We ran r2SCAN on ScCoPdIn (F-43m) and found that its n(Sc 3d) per atom summed over filled states is 1.9, its band center ε_3d − EF of occupied Sc states is -2.17 eV, its n(Co 3d) per atom summed over filled states is 7.8, its band center ε_3d − EF of occupied Co states is -2.06 eV, its n(Pd 4d) per atom summed over filled states is 9.3 and its band center ε_4d − EF of occupied Pd states is -3.56 eV. We ran r2SCAN+rVV10 on K4AuBr2Cl (P2/m, #10) and found that its n(Cl 3p) per atom summed over filled states is 5.8 and its barycentre of the filled part of the Cl 3p band referenced to the valence band edge Ev is -1.90 eV. We ran r2SCAN on V4Ni2Rh3 (C2/m, #12) and found that its n(V 3d) per atom summed over filled states is 3.9, its band center ε_3d − EF of occupied V states is -2.02 eV, its n(Ni 3d) per atom summed over filled states is 8.8, its band center ε_3d − EF of occupied Ni states is -2.14 eV, its n(Rh 4d) per atom summed over filled states is 8.3 and its band center ε_4d − EF of occupied Rh states is -3.35 eV. When RbLiTb2S4 (Cmcm) is calculated with r2SCAN, the n(Rb 4p) per atom summed over filled states is 6.0, the barycentre of the filled part of the Rb 4p band referenced to the valence band edge Ev is -9.56 eV, the n(Tb 5d) per atom summed over filled states is 1.8, the n(S 3p) per atom summed over filled states is 4.9 and the barycentre of the filled part of the S 3p band referenced to the valence band edge Ev is -1.48 eV.